Within r2SCAN, URhGa₅ (P4/mmm) is found to have a volume of the unit cell of 123.5 Å³ and a number of atoms in the cell of 7.

Within MACE-MPA-0 (machine-learned potential), VNb2TiN4 (P3m1) is found to have a volume of the unit cell of 80.88 Å³, a number of formula units Z of 1 and a volume per atom of 10.11 Å³.

Within r²SCAN+D4, C₃H₂N₂Cl₁₂ (C2) is found to have a volume of the unit cell of 846.3 Å³ and a number of formula units Z of 2.

vacancy-ordered double perovskite Rb₂PtCl₆ (Fm-3m) was studied in r2SCAN, where its volume of the unit cell (36 atoms) equals 990.2 Å³.

SnGe (Fm-3m) was studied in LAK, where its volume of the unit cell equals 202.7 Å³ and its number of atoms in the cell equals 8.

Within r²SCAN+rVV10, PtSe₂ (R-3m) is found to have a volume of the unit cell (hexagonal axes) of 395.4 Å³ and a number of atoms in the cell of 18.

Within GFN1-xTB (tight binding), Al₃InP₄ (P-43m) is found to have a volume of the unit cell of 181.1 Å³ and a number of formula units Z of 1.

ZrCoCu₄ (F-43m) was studied in MACE-MPA-0 (machine-learned potential), where its volume of the unit cell (Z = 4) equals 318.6 Å³.

IrPt₂Al₄ (C2/m) was studied in PBEsol, where its volume of the unit cell (14 atoms) equals 211.1 Å³.

Within r2SCAN, Li₂AgRuCl₈ (P2/m) is found to have a volume of the unit cell (12 atoms) of 263.6 Å³.

Hf₃N₂ (R-3c) was studied in SevenNet-l3i5 (machine-learned potential), where its volume of the unit cell (hexagonal axes, Z = 6) equals 420.8 Å³.

Hf₃ZrPt₂ (P4mm) was studied in r2SCAN, where its volume of the unit cell equals 116.5 Å³ and its number of formula units Z equals 1.

B₂PSb (R3m) was studied in r2SCAN, where its volume of the unit cell (hexagonal axes) equals 178.0 Å³, its number of formula units Z equals 3 and its volume per atom equals 14.83 Å³.

Within EAM (force field), Co₃Ag (Imm2) is found to have a volume of the unit cell (16 atoms) of 205.2 Å³.

NaSrPt6B2 (P6/mmm) was studied in r2SCAN, where its volume of the unit cell (10 atoms) equals 153.6 Å³.

Within SevenNet-l3i5 (machine-learned potential), Sr₂NF (Fd-3m) is found to have a volume of the unit cell (Z = 16) of 1238 Å³ and a volume per atom of 19.34 Å³.

Within vdW-DF3-opt2, TiIrP (F-43m) is found to have a volume of the unit cell of 192.2 Å³, a number of formula units Z of 4 and a volume per atom of 16.02 Å³.

BeGaAlSe₄ (I-4) was studied in r2SCAN, where its volume of the unit cell (Z = 2) equals 315.0 Å³.

W2ZrS6 (P3m1) was studied in PBE+D3(BJ), where its volume of the unit cell (9 atoms) equals 166.1 Å³.

Within r2SCAN, Y₄Ga₂N (I4/mmm) is found to have a volume of the unit cell (Z = 2) of 326.2 Å³.

AlHfN₂F (P-6m2) was studied in PET-MAD-S 1.6 (machine-learned potential), where its volume of the unit cell (Z = 1) equals 56.49 Å³.

Within PET-OMat-S (machine-learned potential), BaNiO₃ (P6₃mc) is found to have a volume of the unit cell of 136.2 Å³, a number of atoms in the cell of 10 and a volume per atom of 13.62 Å³.

Within BLYP, BaFeF₄ (Cmc2₁) is found to have a volume of the unit cell (Z = 4) of 394.3 Å³.

ScTiW₂B₆ (I4₁md) was studied in r2SCAN, where its volume of the unit cell (40 atoms) equals 382.0 Å³.

Co₃Ni (I4/mmm) was studied in r2SCAN, where its volume of the unit cell equals 85.52 Å³, its number of formula units Z equals 2 and its volume per atom equals 10.69 Å³.

Na2Hf3Cl8 (R-3m) was studied in SevenNet-0 (machine-learned potential), where its volume of the unit cell (hexagonal axes, 39 atoms) equals 905.2 Å³.

Within HSE06, Cd₃Hg₃SSe₅ (Cm) is found to have a volume of the unit cell of 688.9 Å³, a number of atoms in the cell of 24 and a volume per atom of 28.70 Å³.

Within PBEsol, Cd₃Zn₂Se₂Te₃ (Imm2) is found to have a volume of the unit cell (20 atoms) of 581.0 Å³.

YGaI4 (C2/m) was studied in r²SCAN+rVV10, where its volume of the unit cell (Z = 2) equals 478.6 Å³ and its volume per atom equals 39.88 Å³.

MgAu2Ga (P63/mmc) was studied in r2SCAN, where its volume of the unit cell equals 144.4 Å³, its number of atoms in the cell equals 8 and its volume per atom equals 18.05 Å³.

Ta₂NbAu (P4/mmm) was studied in PET-MAD-S 1.6 (machine-learned potential), where its volume of the unit cell (4 atoms) equals 70.63 Å³.

RbLiMgSe₂ (I-4m2) was studied in r2SCAN, where its volume of the unit cell (Z = 2) equals 262.1 Å³.